{"compound": "Ga4Zn2Ti3", "space_group": "C2/m, #12", "method": "r²SCAN", "per-atom electron population of the occupied Ga(4p) states": 2.7, "barycentre of the filled part of the Ga 4p band referenced to the Fermi energy [eV]": -3.85}
{"compound": "TaRbB2O6", "space_group": "Pmn21, #31", "method": "r²SCAN", "per-atom electron population of the occupied Rb(4p) states": 6.0, "occupied Rb 4p band centre relative to the VBM [eV]": -8.75, "per-atom electron population of the occupied Ta(5d) states": 2.4, "occupied Ta 5d band centre relative to the VBM [eV]": -3.64, "per-atom electron population of the occupied B(2p) states": 1.0, "occupied B 2p band centre relative to the VBM [eV]": -4.60}
{"compound": "C12H8Br2N4Ni", "space_group": "P-1, #2", "method": "r²SCAN+rVV10", "per-atom electron population of the occupied Ni(3d) states": 8.4, "occupied Ni 3d band centre relative to the VBM [eV]": -1.97, "per-atom electron population of the occupied C(2p) states": 2.6, "occupied C 2p band centre relative to the VBM [eV]": -5.74, "per-atom electron population of the occupied N(2p) states": 3.4, "occupied N 2p band centre relative to the VBM [eV]": -4.40}
{"compound": "InZn5Ba2", "space_group": "Cmcm, #63", "method": "r²SCAN", "per-atom electron population of the occupied In(5p) states": 3.2, "barycentre of the filled part of the In 5p band referenced to the Fermi energy [eV]": -1.50}
{"compound": "Ba2PdCmO6", "space_group": "Fm-3m, #225", "method": "r²SCAN", "Cm 5f electron count per atom (filled states)": 6.9, "occupied Cm 5f band center relative to the Fermi level [eV]": -1.84, "per-atom electron population of the occupied O(2p) states": 4.9, "barycentre of the filled part of the O 2p band referenced to the Fermi energy [eV]": -2.50}
{"compound": "CrVO4-type indium(III) phosphate", "method": "r²SCAN", "per-atom electron population of the occupied In(5s) states": 0.5, "occupied In 5s band centre relative to the VBM [eV]": -6.10, "per-atom electron population of the occupied In(5p) states": 0.7, "occupied In 5p band centre relative to the VBM [eV]": -4.43, "per-atom electron population of the occupied P(3p) states": 1.0, "occupied P 3p band centre relative to the VBM [eV]": -4.82}
{"compound": "HgRhPu", "space_group": "Cmcm, #63", "method": "r²SCAN", "per-atom electron population of the occupied Pu(6d) states": 2.5, "barycentre of the filled part of the Pu 6d band referenced to the Fermi energy [eV]": -2.69, "per-atom electron population of the occupied Pu(5f) states": 5.3, "barycentre of the filled part of the Pu 5f band referenced to the Fermi energy [eV]": -1.23, "per-atom electron population of the occupied Rh(4d) states": 8.3, "barycentre of the filled part of the Rh 4d band referenced to the Fermi energy [eV]": -2.59}
{"compound": "C5H12MgN2O9", "space_group": "P-1, #2", "method": "r²SCAN+rVV10", "per-atom electron population of the occupied O(2p) states": 4.9, "occupied O 2p band centre relative to the VBM [eV]": -4.07}
{"compound": "CaZnAsO4F", "space_group": "C2/c, #15", "method": "r²SCAN", "per-atom electron population of the occupied Zn(3d) states": 9.9, "occupied Zn 3d band centre relative to the VBM [eV]": -3.50, "per-atom electron population of the occupied As(4s) states": 0.5, "occupied As 4s band centre relative to the VBM [eV]": -8.27, "per-atom electron population of the occupied As(4p) states": 1.2, "occupied As 4p band centre relative to the VBM [eV]": -4.54}
{"compound": "Sn2PtNi", "space_group": "P-3m1, #164", "method": "r²SCAN", "per-atom electron population of the occupied Sn(5p) states": 2.6, "barycentre of the filled part of the Sn 5p band referenced to the Fermi energy [eV]": -3.60}
{"compound": "Pd4ZrHf2Sb4", "space_group": "Pm, #6", "method": "r²SCAN", "per-atom electron population of the occupied Hf(5d) states": 3.0, "barycentre of the filled part of the Hf 5d band referenced to the Fermi energy [eV]": -2.80, "per-atom electron population of the occupied Zr(4d) states": 3.1, "barycentre of the filled part of the Zr 4d band referenced to the Fermi energy [eV]": -2.57, "per-atom electron population of the occupied Pd(4d) states": 9.3, "barycentre of the filled part of the Pd 4d band referenced to the Fermi energy [eV]": -3.72}
{"compound": "FeNa3O3", "space_group": "Cc, #9", "method": "r²SCAN+U", "per-atom electron population of the occupied Fe(3d) states": 5.8, "occupied Fe 3d band centre relative to the VBM [eV]": -4.72, "per-atom electron population of the occupied O(2p) states": 5.3, "occupied O 2p band centre relative to the VBM [eV]": -1.85}
{"compound": "Ga8Mn4Y", "space_group": "I4/mmm, #139", "method": "r²SCAN", "per-atom electron population of the occupied Ga(4p) states": 2.3, "barycentre of the filled part of the Ga 4p band referenced to the Fermi energy [eV]": -3.95}
{"compound": "MgGeSiO5", "space_group": "C2/c", "method": "r²SCAN", "per-atom electron population of the occupied Ge(4s) states": 0.5, "occupied Ge 4s band centre relative to the VBM [eV]": -8.38, "per-atom electron population of the occupied Ge(4p) states": 1.0, "occupied Ge 4p band centre relative to the VBM [eV]": -5.35, "per-atom electron population of the occupied Si(3p) states": 0.9, "occupied Si 3p band centre relative to the VBM [eV]": -4.49}
{"compound": "NH4ScF4", "space_group": "Pnma, #62", "method": "r²SCAN+rVV10", "per-atom electron population of the occupied F(2p) states": 5.6, "occupied F 2p band centre relative to the VBM [eV]": -1.13}
{"compound": "Sn2AuMg8", "space_group": "Immm, #71", "method": "r²SCAN", "per-atom electron population of the occupied Au(5d) states": 9.8, "barycentre of the filled part of the Au 5d band referenced to the Fermi energy [eV]": -5.44, "per-atom electron population of the occupied Sn(5s) states": 1.8, "barycentre of the filled part of the Sn 5s band referenced to the Fermi energy [eV]": -7.81, "per-atom electron population of the occupied Sn(5p) states": 4.4, "barycentre of the filled part of the Sn 5p band referenced to the Fermi energy [eV]": -2.98}
{"compound": "MgNiIn2", "space_group": "Cmcm", "method": "r²SCAN", "per-atom electron population of the occupied Ni(3d) states": 9.0, "barycentre of the filled part of the Ni 3d band referenced to the Fermi energy [eV]": -1.70, "per-atom electron population of the occupied In(5s) states": 1.2, "barycentre of the filled part of the In 5s band referenced to the Fermi energy [eV]": -5.92, "per-atom electron population of the occupied In(5p) states": 2.6, "barycentre of the filled part of the In 5p band referenced to the Fermi energy [eV]": -3.34}
{"compound": "scandium aluminate", "space_group": "R-3, #148", "method": "r²SCAN", "per-atom electron population of the occupied Sc(3d) states": 1.2, "occupied Sc 3d band centre relative to the VBM [eV]": -2.39, "per-atom electron population of the occupied Al(3p) states": 0.6, "occupied Al 3p band centre relative to the VBM [eV]": -3.26, "per-atom electron population of the occupied O(2p) states": 5.1, "occupied O 2p band centre relative to the VBM [eV]": -1.96}
{"compound": "AuTi3O", "space_group": "Pm-3m, #221", "method": "r²SCAN", "per-atom electron population of the occupied Ti(3d) states": 2.9, "barycentre of the filled part of the Ti 3d band referenced to the Fermi energy [eV]": -1.93, "per-atom electron population of the occupied Au(5d) states": 9.5, "barycentre of the filled part of the Au 5d band referenced to the Fermi energy [eV]": -5.34, "per-atom electron population of the occupied O(2p) states": 4.9, "barycentre of the filled part of the O 2p band referenced to the Fermi energy [eV]": -8.09}
{"compound": "GaTi4GeN2", "space_group": "P-6m2, #187", "method": "r²SCAN", "per-atom electron population of the occupied Ge(4s) states": 1.4, "barycentre of the filled part of the Ge 4s band referenced to the Fermi energy [eV]": -9.19, "per-atom electron population of the occupied Ge(4p) states": 2.9, "barycentre of the filled part of the Ge 4p band referenced to the Fermi energy [eV]": -3.76, "per-atom electron population of the occupied N(2p) states": 4.1, "barycentre of the filled part of the N 2p band referenced to the Fermi energy [eV]": -5.72}
{"compound": "Cs2AmTe3O12", "space_group": "R-3m", "method": "r²SCAN", "per-atom electron population of the occupied Cs(5p) states": 5.9, "occupied Cs 5p band centre relative to the VBM [eV]": -6.95, "per-atom electron population of the occupied Am(6d) states": 1.4, "occupied Am 6d band centre relative to the VBM [eV]": -3.96, "per-atom electron population of the occupied Am(5f) states": 5.9, "occupied Am 5f band centre relative to the VBM [eV]": -1.06}
{"compound": "Hf4GeC2As", "space_group": "P-6m2, #187", "method": "r²SCAN", "per-atom electron population of the occupied Hf(5d) states": 2.9, "per-atom electron population of the occupied Ge(4s) states": 1.4, "barycentre of the filled part of the Ge 4s band referenced to the Fermi energy [eV]": -8.79, "per-atom electron population of the occupied Ge(4p) states": 2.8, "barycentre of the filled part of the Ge 4p band referenced to the Fermi energy [eV]": -2.88, "per-atom electron population of the occupied C(2p) states": 3.3}
{"compound": "Fe2K3O4", "space_group": "Fdd2, #43", "method": "r²SCAN+U", "per-atom electron population of the occupied K(3p) states": 5.9, "occupied K 3p band centre relative to the VBM [eV]": -14.12, "per-atom electron population of the occupied Fe(3d) states": 6.0, "occupied Fe 3d band centre relative to the VBM [eV]": -4.70, "per-atom electron population of the occupied O(2p) states": 5.3, "occupied O 2p band centre relative to the VBM [eV]": -3.28}
{"compound": "TaIrSe4", "space_group": "Cm", "method": "r²SCAN+rVV10", "per-atom electron population of the occupied Ir(5d) states": 7.6, "occupied Ir 5d band centre relative to the VBM [eV]": -3.24, "per-atom electron population of the occupied Ta(5d) states": 3.8, "per-atom electron population of the occupied Se(4p) states": 4.3, "occupied Se 4p band centre relative to the VBM [eV]": -3.25}